First-principles data

Ca<sub>3</sub>SnBr<sub>8</sub> (space group #166); r2SCAN+rVV10; theoretical least direct gap 3.68 eV; theoretical band gap with spin-orbit coupling 3.28 eV
BiSc<sub>3</sub>S<sub>6</sub> (space group #43); HSE06 hybrid DFT; theoretical least direct gap 2.46 eV